| crystal | symmetry | case | method | computed electronic band gap [eV] |
|---|---|---|---|---|
| BaInSn2Br8 | P2/m | - | r2SCAN+rVV10 | 0.00 |
| CN | Pnnm | - | RS-DDH | 5.47 |
| Hf5Cr | Cmmm | - | PBEsol | 0.00 |
| (110)-oriented Nb2Al3 surface | C2/m | 9.7 Å film | PBEsol | 0.00 |